DFT results

Rb3Sr2PaSe6 [C2/m, No. 12] by r²SCAN+rVV10 → me* (DOS) 23 mₑ, electron effective density of states (Nc) at 300 K 2.8e+21 cm^-3, E_CB2 − E_CB1 0.16 eV, mh* 2.9 mₑ, hole density-of-states effective mass 6.4 mₑ, effective valence band density of states (300 K) 4e+20 cm^-3
SrCuSbSe3 [P21/m, No. 11] by r²SCAN+rVV10 → me* (DOS) 0.69 mₑ, electron effective density of states (Nc) at 300 K 1.4e+19 cm^-3, E_CB2 − E_CB1 0.43 eV, mh* 1.3 mₑ, hole density-of-states effective mass 4.5 mₑ, effective valence band density of states (300 K) 2.4e+20 cm^-3
Rb3NaMn2Br8 [P-3m1] by r²SCAN+U+rVV10 → me* (DOS) 0.46 mₑ, electron effective density of states (Nc) at 300 K 7.8e+18 cm^-3, energy offset of the next same-spin conduction band 0.35 eV, mh* 2.5 mₑ, hole density-of-states effective mass 5.3 mₑ, effective valence band density of states (300 K) 3e+20 cm^-3
MgGa2O4 [Cm, No. 8] by r2SCAN → me* (DOS) 0.30 mₑ, electron effective density of states (Nc) at 300 K 4.1e+18 cm^-3, E_CB2 − E_CB1 0.61 eV, mh* 6.2 mₑ, hole density-of-states effective mass 10 mₑ, effective valence band density of states (300 K) 8.1e+20 cm^-3